Simulation summary

Calculations on HfSi2O6 (C2/c, monoclinic) with DFT (r2SCAN) yield a unit-cell volume (36 atoms) of 456.1 Å³.

With AM05, we obtain for NaAlS2 (R-3m, rhombohedral) a unit-cell volume (hexagonal axes) of 255.8 Å³, a number of formula units Z of 3 and a volume per atom of 21.32 Å³.

With hybrid DFT (HSE06), we obtain for TiSi2N4 (R-3, rhombohedral) a unit-cell volume (hexagonal axes, 126 atoms) of 1438 Å³.

With DFT (r2SCAN), we obtain for MoRu7 (P-6m2, hexagonal) a unit-cell volume of 109.8 Å³, a number of formula units Z of 1 and a volume per atom of 13.73 Å³.

Calculations on EuY2Te4 (R-3m, rhombohedral) with DFT (PBE) yield a unit-cell volume (hexagonal axes, Z = 3) of 765.2 Å³.

Calculations on Au2AgCuIn2 (C2, monoclinic) with MACE-MPA-0 (machine-learned potential) yield a unit-cell volume (Z = 2) of 230.6 Å³.

With DFT (r2SCAN), we obtain for zircon-type ScVO4 (I41/amd) a unit-cell volume of 283.4 Å³ and a number of formula units Z of 4.

With DFT (r2SCAN), we obtain for CaAl9HfO15(BO3) (P63/m, hexagonal) a unit-cell volume of 555.6 Å³, a number of formula units Z of 2 and a volume per atom of 9.260 Å³.

Calculations on SnSi5 (C222, orthorhombic) with mBEEF yield a unit-cell volume of 529.1 Å³, a number of formula units Z of 4 and a volume per atom of 22.05 Å³.

With DFT (r2SCAN), we obtain for YNiPtSnSi (P4/nmm, tetragonal) a unit-cell volume (Z = 2) of 180.8 Å³ and a volume per atom of 18.08 Å³.

Calculations on Cs2SrHg2I6 (C2/m, monoclinic) with r2SCAN+rVV10 yield a unit-cell volume of 1018 Å³, a number of formula units Z of 2 and a volume per atom of 46.28 Å³.

Calculations on TaNb2O3 (P42/mmc, tetragonal) with DFT (r2SCAN) yield a unit-cell volume of 149.8 Å³ and a number of atoms in the cell of 12.

With hybrid DFT (HSE06), we obtain for ZnZrSn5O13 (C2/m, monoclinic) a unit-cell volume of 984.0 Å³ and a number of atoms in the cell of 80.

With PBE+D3(BJ), we obtain for rhombohedral Sb2Se3 (R-3m) a unit-cell volume (hexagonal axes, 15 atoms) of 392.0 Å³ and a volume per atom of 26.13 Å³.

With DFT (PBEsol), we obtain for InAl4P4As (Imm2, orthorhombic) a unit-cell volume of 436.7 Å³, a number of formula units Z of 2 and a volume per atom of 21.84 Å³.

With DFT (r2SCAN), we obtain for La2YFe9 (R-3m) a unit-cell volume (hexagonal axes, 36 atoms) of 591.1 Å³.